SevenNet-l3i5 (machine-learned potential) run on LaYLuScO6 (space group R3) finished: unit cell volume (hexagonal axes, 30 atoms) = 481.5 Å³
MS1 run on BaAl (space group No. 63) (remark: doubtful: it relaxed to a cell whose proportions differ from the given one's by over 8%) finished: unit cell volume (8 atoms) = 309.7 Å³, volume per atom = 38.72 Å³
LDA+SOC run on LaRu₁₂B₆ (space group No. 166) finished: unit cell volume (hexagonal axes) = 688.1 Å³, number of atoms in the cell = 57
r2SCAN run on Ag4Mg5Ga (space group P4/mmm) (remark: doubtful: it relaxed to a cell whose proportions differ from the given one's by over 8%) finished: unit cell volume = 180.3 Å³, number of atoms in the cell = 10
PET-OMat-S (machine-learned potential) run on CoCu₂Sn (space group No. 187) (remark: not the ground state) finished: unit cell volume = 65.25 Å³, number of formula units Z = 1
MACE-MPA-0 (machine-learned potential) run on TiPt₅ (space group No. 65) finished: unit cell volume (Z = 2) = 185.2 Å³
PET-MAD-S 1.6 (machine-learned potential) run on SrPd (space group No. 63) finished: unit cell volume (Z = 4) = 217.8 Å³
PBEsol run on LuTiNb₂₆V₂₆C₅₄ (space group No. 164) finished: unit cell volume (Z = 1) = 1076 Å³
r2SCAN run on Pb₄CdS₂Te₃ (space group No. 8) finished: unit cell volume = 615.5 Å³, number of atoms in the cell = 20
r2SCAN run on Tb4RuGa12 (space group Im-3m) finished: unit cell volume = 629.0 Å³, number of formula units Z = 2, volume per atom = 18.50 Å³
rVV10 run on V2MoSe6 (space group C2/m) finished: unit cell volume (Z = 2) = 378.3 Å³, volume per atom = 21.02 Å³
HISS run on NbW3 (space group Pm-3n) finished: unit cell volume = 131.9 Å³, number of formula units Z = 2
r2SCAN+SOC run on BaSrCu2Zn2 (space group P-3m1) finished: unit cell volume = 149.5 Å³, number of atoms in the cell = 6
r2SCAN run on PbPdF₆ (space group No. 148) finished: unit cell volume (hexagonal axes, Z = 3) = 356.2 Å³
PBE run on InBAl₂N₄ (space group No. 25) finished: unit cell volume (Z = 1) = 87.30 Å³, volume per atom = 10.91 Å³
r2SCAN run on LiPb₂RhO₆ (space group No. 14) finished: unit cell volume = 234.0 Å³, number of atoms in the cell = 20
MACE-MPA-0 (machine-learned potential) run on PtCoO₂ (space group No. 166) finished: unit cell volume (hexagonal axes, Z = 3) = 130.4 Å³, volume per atom = 10.87 Å³
r2SCAN run on ScPd₅Sn (space group No. 123) finished: unit cell volume (Z = 1) = 119.8 Å³
Stillinger-Weber (force field) run on Cd₂HgZnSe₄ (space group No. 44) finished: unit cell volume = 847.8 Å³, number of atoms in the cell = 32
r2SCAN+U run on Na3V3O8 (space group C2/m) finished: unit cell volume (Z = 2) = 352.2 Å³
CHGNet 0.3.0+D3(BJ) (machine-learned potential) run on C4H6N4O3Se2 (space group P-1) finished: unit cell volume = 404.0 Å³, number of formula units Z = 2
PBEsol run on CuAu-ordered InGaP₂ finished: unit cell volume (4 atoms) = 90.51 Å³, volume per atom = 22.63 Å³
rVV10 run on silicon monophosphide (SiP) (space group No. 8) finished: unit cell volume (8 atoms) = 167.9 Å³
r2SCAN run on Pt2AuZn6 (space group C2/m) finished: unit cell volume = 259.5 Å³, number of atoms in the cell = 18, volume per atom = 14.42 Å³